Computed values

1. Mn$_{2}$GeSe$_{4}$ (I$\bar{4}$2m), at T = 600 K: r2SCAN+rVV10 third-order force as a percentage of the second-order force for classical thermal displacements 28, % of heat-carrying phonon scattering from 4ph processes 27, off-diagonal contribution to lattice thermal conductivity in percent 8
2. Sr5O(PO4)3 (P63/m), at 300 K: r²SCAN third-order force as a percentage of the second-order force for classical thermal displacements 14